First-principles data

When ordoñezite (O6Sb2Zn) is calculated with rVV10, the conventional cell volume (Z = 2) is 215.6 Å³.

When HfTi3N4 (space group C2/m) is calculated with DFT (PBEsol), the conventional cell volume is 316.1 Å³, the number of atoms in the cell is 32 and the volume per atom is 9.877 Å³.

When Ge2LaPt2 (space group I4/mmm) is calculated with GAM, the conventional cell volume (Z = 2) is 201.2 Å³.

We ran DFT (r2SCAN) on B2 HfPt (space group Pm-3m) and found that its conventional cell volume (Z = 1) is 36.20 Å³.

We ran MACE-MPA-0 (machine-learned potential) on Sr2AlAsO6 (space group Fm-3m) and found that its conventional cell volume is 444.9 Å³ and its number of formula units Z is 4.

We ran PET-OMAD-S (machine-learned potential) on Al5AsGaP5 (space group Pmm2) and found that its conventional cell volume is 249.5 Å³, its number of formula units Z is 1 and its volume per atom is 20.79 Å³.

We ran DFT (PBE) on PTcTi (space group P-62m) and found that its conventional cell volume is 125.5 Å³ and its number of formula units Z is 3.

We ran DFT (r2SCAN) on LaS2Tl (space group R-3m) and found that its conventional cell volume (hexagonal axes, 12 atoms) is 352.9 Å³.